Computed values

With HSE06 with spin-orbit coupling, on the junction's k-mesh, we obtain for AlCdSbSe (Pmn2_1) (donors: 5, acceptors: 5, bias: 0.3) a calculated band gap of the junction material with spin-orbit coupling of 1.39 eV.